First-principles data

Task: estimate the r2SCAN result for Ti<sub>4</sub>VRh<sub>3</sub> in I4/mmm.
Answer: resistivity at 300 K 30.0 μΩ cm